DFT results

With PET-MAD-S 1.6+D3(BJ) (machine-learned potential), we obtain for orthorhombic InS [Pnnm] a unit-cell volume of 190.9 Å³ and a number of atoms in the cell of 8.
Calculations on Ge5S2Te3 [Cm] with GGA-PBEsol yield a unit-cell volume (20 atoms) of 466.0 Å³.
Calculations on hexagonal Cu2TaN2Br [P-6m2] with GGA-PBEsol yield a unit-cell volume of 77.53 Å³ and a number of formula units Z of 1.
With PET-OMat-S (machine-learned potential), we obtain for Ba4Mg2AgAuSn4 [Imm2] a unit-cell volume (Z = 2) of 822.9 Å³ and a volume per atom of 34.29 Å³.
Calculations on rhombohedral Ca7PoBr12 [R-3] with r2SCAN+rVV10 yield a unit-cell volume (hexagonal axes) of 2055 Å³ and a number of atoms in the cell of 60.
Calculations on tetragonal La2Co2GeSi [P4mm] with MACE-MPA-0 (machine-learned potential) yield a unit-cell volume of 121.9 Å³ and a number of formula units Z of 1.
With GGA-PBEsol, we obtain for tetragonal KNaBr2 [P4/mmm] a unit-cell volume of 124.4 Å³, a number of formula units Z of 1 and a volume per atom of 31.10 Å³.
Calculations on trigonal Rb6OSe2 [P-3m1] with r²SCAN yield a unit-cell volume of 298.0 Å³ and a number of atoms in the cell of 9.
With MACE-MPA-0 (machine-learned potential), we obtain for orthorhombic KAlSeTe [I2_12_12_1] a unit-cell volume (Z = 4) of 530.9 Å³ and a volume per atom of 33.18 Å³.
Calculations on triclinic ordered MnAs2.5P1.5 [P1] with BLYP+U yield a unit-cell volume (10 atoms) of 191.2 Å³.
With SevenNet-l3i5 (machine-learned potential), we obtain for PtCu3 [R-3m] a unit-cell volume (hexagonal axes) of 158.3 Å³, a number of atoms in the cell of 12 and a volume per atom of 13.19 Å³.
Calculations on Al [R-3c] with SevenNet-l3i5 (machine-learned potential) yield a unit-cell volume (hexagonal axes) of 403.8 Å³ and a number of atoms in the cell of 24.
With GGA-PBE, we obtain for GaVO4 [Cmmm] a unit-cell volume (Z = 2) of 122.8 Å³.
Calculations on PbS2 [I4/mcm] with r2SCAN+rVV10 yield a unit-cell volume (12 atoms) of 280.9 Å³ and a volume per atom of 23.41 Å³.
With r²SCAN, we obtain for monoclinic ZrRuZn11 [C2/m] a unit-cell volume (Z = 2) of 382.2 Å³ and a volume per atom of 14.70 Å³.
With r2SCAN+rVV10, we obtain for orthorhombic FrNaHgSe2 [Cmme] a unit-cell volume (Z = 4) of 664.8 Å³.